DFT results

Task: estimate the r2SCANh result for BaCa4S5 in C2/m.
Answer: total magnetic moment 0.00 μB/formula unit

Task: estimate the r2SCAN result for Ti3SnN2 in P63/mmc.
Answer: total magnetic moment 0.00 μB/formula unit

Task: estimate the r2SCAN result for Li2Mg3 in R-3m.
Answer: total magnetic moment 0.00 μB/formula unit

Task: estimate the r2SCAN+U+rVV10 result for ZnNiSb2O5 in P21/c.
Answer: total magnetic moment 0.00 μB/formula unit

Task: estimate the r2SCAN+rVV10 result for silicon diphosphide in R-3m.
Answer: total magnetic moment 0.00 μB/formula unit

Q: What does HSE06+D3 give for Pb2MgTeO6 in Fm-3m?
A: The total magnetic moment is 0.00 μB/formula unit.

Q: What does r2SCAN give for yttrium oxide carbodiimide in P63/mmc?
A: The total magnetic moment is 0.00 μB/formula unit.

Task: estimate the r2SCAN+rVV10 result for CrMoO3 in R-3.
Answer: total magnetic moment 0.00 μB/formula unit

Q: What does AM05 give for HfCo2 in Fd-3m (remark: doubtful)?
A: The total magnetic moment is 0.00 μB/formula unit.

Q: What does HISS give for triiron boride in Pnma?
A: The total magnetic moment is 7.71 μB/formula unit.

Task: estimate the r2SCAN result for Sc2TiO5 in Cmc21.
Answer: total magnetic moment 0.00 μB/formula unit

Task: estimate the r2SCAN result for NaMnFeOsO6 in R3.
Answer: total magnetic moment 6.0 μB/formula unit